When MoLaO₄ (Cmcm) is calculated with r2SCAN+U, the constant-volume heat capacity at 50 K is 23.4 J/(mol K), the constant-volume heat capacity at 100 K is 56.4 J/(mol K), the constant-volume heat capacity at 200 K is 96.6 J/(mol K), the constant-volume heat capacity at 298 K is 117.0 J/(mol K), the constant-volume heat capacity at 600 K is 139.2 J/(mol K) and the constant-volume heat capacity at 1000 K is 145.8 J/(mol K).
When MgLi₂Br₄ (Cmmm) is calculated with r2SCAN meta-GGA, the constant-volume heat capacity at 50 K is 65.1 J/(mol K), the constant-volume heat capacity at 100 K is 121.1 J/(mol K), the constant-volume heat capacity at 200 K is 156.8 J/(mol K), the constant-volume heat capacity at 298 K is 165.9 J/(mol K), the constant-volume heat capacity at 600 K is 172.2 J/(mol K) and the constant-volume heat capacity at 1000 K is 173.6 J/(mol K).
We ran r2SCAN+U on Ti₄FeMgO₁₀ (Amm2) and found that its constant-volume heat capacity at 50 K is 26 J/(mol K), its constant-volume heat capacity at 100 K is 101 J/(mol K), its constant-volume heat capacity at 200 K is 227 J/(mol K), its constant-volume heat capacity at 298 K is 296 J/(mol K), its constant-volume heat capacity at 600 K is 366 J/(mol K) and its constant-volume heat capacity at 1000 K is 387 J/(mol K).
When Co₃Cr₄P₆O₂₄ (P1̄) is calculated with r2SCAN+U, the constant-volume heat capacity at 50 K is 56 J/(mol K), the constant-volume heat capacity at 100 K is 207 J/(mol K), the constant-volume heat capacity at 200 K is 448 J/(mol K), the constant-volume heat capacity at 298 K is 592 J/(mol K), the constant-volume heat capacity at 600 K is 796 J/(mol K) and the constant-volume heat capacity at 1000 K is 870 J/(mol K).
We ran r2SCAN+U on brownmillerite GaMnSr₂O₅ and found that its constant-volume heat capacity at 50 K is 30.6 J/(mol K), its constant-volume heat capacity at 100 K is 83.7 J/(mol K), its constant-volume heat capacity at 200 K is 150.3 J/(mol K), its constant-volume heat capacity at 298 K is 180.9 J/(mol K), its constant-volume heat capacity at 600 K is 211.5 J/(mol K) and its constant-volume heat capacity at 1000 K is 219.6 J/(mol K).
When BiIrP (P2₁/c) is calculated with r2SCAN meta-GGA, the constant-volume heat capacity at 50 K is 20.4 J/(mol K), the constant-volume heat capacity at 100 K is 42.6 J/(mol K), the constant-volume heat capacity at 200 K is 61.5 J/(mol K), the constant-volume heat capacity at 298 K is 68.1 J/(mol K), the constant-volume heat capacity at 600 K is 72.9 J/(mol K) and the constant-volume heat capacity at 1000 K is 74.1 J/(mol K).
When TlPTeO₅ (P1̄) is calculated with r2SCAN meta-GGA, the constant-volume heat capacity at 50 K is 44.0 J/(mol K), the constant-volume heat capacity at 100 K is 76.8 J/(mol K), the constant-volume heat capacity at 200 K is 118.4 J/(mol K), the constant-volume heat capacity at 298 K is 144.0 J/(mol K), the constant-volume heat capacity at 600 K is 179.2 J/(mol K) and the constant-volume heat capacity at 1000 K is 191.2 J/(mol K).
We ran r2SCAN+rVV10 on C₇H₇KO₆S (P1̄) and found that its constant-volume heat capacity at 50 K is 59 J/(mol K), its constant-volume heat capacity at 100 K is 114 J/(mol K), its constant-volume heat capacity at 200 K is 187 J/(mol K), its constant-volume heat capacity at 298 K is 249 J/(mol K), its constant-volume heat capacity at 600 K is 374 J/(mol K) and its constant-volume heat capacity at 1000 K is 449 J/(mol K).
When PtCoNd₂O₆ (P2₁/c) is calculated with r2SCAN+U, the constant-volume heat capacity at 50 K is 35 J/(mol K), the constant-volume heat capacity at 100 K is 89 J/(mol K), the constant-volume heat capacity at 200 K is 163 J/(mol K), the constant-volume heat capacity at 298 K is 200 J/(mol K), the constant-volume heat capacity at 600 K is 235 J/(mol K) and the constant-volume heat capacity at 1000 K is 244 J/(mol K).
We ran r2SCAN meta-GGA on Sm2ZrS5 (Pnma) and found that its constant-volume heat capacity at 50 K is 43.2 J/(mol K), its constant-volume heat capacity at 100 K is 107.2 J/(mol K), its constant-volume heat capacity at 200 K is 164.8 J/(mol K), its constant-volume heat capacity at 298 K is 182.4 J/(mol K), its constant-volume heat capacity at 600 K is 195.2 J/(mol K) and its constant-volume heat capacity at 1000 K is 197.6 J/(mol K).
We ran r2SCAN meta-GGA on Al₂Cu₂TeSe₃ (C2) and found that its constant-volume heat capacity at 50 K is 64.8 J/(mol K), its constant-volume heat capacity at 100 K is 122.4 J/(mol K), its constant-volume heat capacity at 200 K is 169.6 J/(mol K), its constant-volume heat capacity at 298 K is 184.8 J/(mol K), its constant-volume heat capacity at 600 K is 195.2 J/(mol K) and its constant-volume heat capacity at 1000 K is 198.4 J/(mol K).
When Na8UO6 (R-3) is calculated with r2SCAN+rVV10, the constant-volume heat capacity at 50 K is 52 J/(mol K), the constant-volume heat capacity at 100 K is 160 J/(mol K), the constant-volume heat capacity at 200 K is 279 J/(mol K), the constant-volume heat capacity at 298 K is 324 J/(mol K), the constant-volume heat capacity at 600 K is 360 J/(mol K) and the constant-volume heat capacity at 1000 K is 369 J/(mol K).